Cu2BrCl3 (space group C2/m) / r2SCAN+rVV10 shifted to the HSE06 gap / zero-frequency electronic refractive index 2.09 / optical permittivity ε_opt 4.38 / refractive index at 589 nm 2.28 / long-wavelength Δn 0.450 / birefringence Δn at 589 nm 0.716 / photon energy at which the direct absorption coefficient reaches 1 μm⁻¹ 2.58 eV
C14H12CdN4OS2 (space group C2/c) / r2SCAN+rVV10 shifted to the HSE06 gap / zero-frequency electronic refractive index 1.85 / optical permittivity ε_opt 3.43 / refractive index at 589 nm 1.91 / long-wavelength Δn 0.276 / birefringence Δn at 589 nm 0.314 / constringence 21